crystal & space group & system & method & remark & result \\
\hline
InGeNbO6 & P42nm & at 600 K & DFT (r2SCAN) & - & frequency ω at which the normalized cumulative κ_L reaches 50% 80 cm⁻¹; frequency ω at which the normalized cumulative κ_L reaches 90% 228 cm⁻¹ \\
Tl3Fe2Se4 & C2/m, no. 12 & - & r2SCAN+rVV10 & - & occupied Se 4p band center relative to the valence band maximum -2.74 eV \\
FeCrO3 & R-3, no. 148 & 600 K & r2SCAN+U & - & lattice thermal conductivity κ_L in the a direction 7.5 W/mK; lattice thermal conductivity along the b axis 7.5 W/mK; κ_L,c 7.2 W/mK \\
ZrCrSb & Pnma, no. 62 & +1.6% uniaxial deformation along [010], cell otherwise fixed & hybrid DFT (HSE06) & - & maximum atom-resolved spin moment 3.689 Bohr magnetons \\
A15 W3Si & Pm-3n, no. 223 & - & DFT (r2SCAN) & - & W 5d partial density of states at the Fermi level per eV per W atom 0.44; Si 3p partial density of states at the Fermi level per eV per Si atom 0.091 \\
ordered Cs0.2Na0.8Br & C2/m, no. 12 & - & hybrid DFT (HSE06) & - & calculated minimum direct band gap 5.21 eV; calculated band gap with SOC 5.04 eV; calculated lowest direct bandgap including spin-orbit interaction 5.04 eV \\
TiGa2 & Cmmm, no. 65 & lattice parameters set to TiAl2 values & DFT-PBEsol & - & near-Fermi-level density of states (DOS, window half-width ≈ 0.2 eV) 0.405 states/eV per atom \\
Ca2RuAgN & P4/mmm, no. 123 & - & DFT (r2SCAN) & - & Ru–N nearest-neighbor distance 1.88 angstrom; Ca–N nearest-neighbor distance 2.52 angstrom; Ca–Ag nearest-neighbor distance 3.15 angstrom \\
ScInSe3 & Cmc21, no. 36 & - & r2SCAN + spin-orbit coupling & The undoped crystal's own electrons and holes change the coefficient by 10 μV/K or more up to 10¹⁹ per cm³ at 900 K, and the second set's often at heavier doping and lower temperature too. Those values hang on the gap, and on giving electrons and holes the same relaxation time. r2SCAN usually makes a gap too narrow. HSE06 gives these bands a gap of 1.29 eV & 600 K conductivity-to-relaxation-time ratio (undoped) 0.0021 ×10¹⁸ per Ω m s; 900 K conductivity-to-relaxation-time ratio (undoped) 0.056 ×10¹⁸ per Ω m s \\
In4GeSb2Te & I-42m, no. 121 & - & PBEsol+D3(BJ) & - & heat of formation -0.02 eV/atom \\
Fr5HBr4 & I4/mmm, no. 139 & - & r2SCAN+rVV10 & - & V_zz at the H nucleus 0.03 ×10²¹ V/m²; (V_xx − V_yy)/V_zz at the H site 0.00; H quadrupolar coupling magnitude 0.0021 MHz; highest ν_NQR(H) 0.0016 MHz \\
ScCrNbO6 & P-31c, no. 163 & - & r2SCAN+U & - & ⟨μ_spin(Cr)⟩ including induced moments 2 Bohr magnetons \\
NiCuSn2 & P-3m1, no. 164 & - & DFT (r2SCAN) & metallic, and in good metals electrons carry most of the heat & B/G ratio 2.31; longitudinal speed of sound 4.48 km/s; v_t 2.35 km/s; average sound velocity 2.63 km/s; characteristic Debye temperature Θ 300 K; minimum phonon thermal conductivity 0.75 W/mK \\
Ca3AsN & Pnma, no. 62 & calcium vacancy, crystallographic site 8d, x/a = 0.22, y/b = 0.02, z/c = 0.72 & r2SCAN with HSE06 band edges & further charges may be stable & zero-phonon line (ZPL) for electron capture at q = -1 1.52 eV \\
PdPt7Si2 & I4/mmm, no. 139 & - & DFT (r2SCAN) & - & ħω_p (intraband, unscreened) 5.11 eV; lowest bare plasma energy over all polarisations 3.85 eV; lowest plasmon energy ħω_pl 18.66 eV; quasi-static Q_LSPR (−ε_1/ε_2) at 633 nm 0.45; absorptance averaged over the solar spectrum in the opaque limit 34 %; T_vis of a 10 nm film 26 % \\
La10Se9S10 & P-4 & - & hybrid DFT (HSE06) & - & calculated energy band gap 0.56 eV \\